Computed values

With DFT (r2SCAN), we obtain for Pb2B2O5 (P21/c) an ε_elec from r2SCAN of 4.12.
Calculations on cadmium telluride with DFT (r2SCAN) yield an ε_elec from r2SCAN of 7.42. Experiment gives it an electronic permittivity of 7.21 (sphalerite).